Calculated properties

tetragonal Mn6RuPt (P4/mmm) / r2SCAN / density of states at the Fermi energy: 0.41 per eV per atom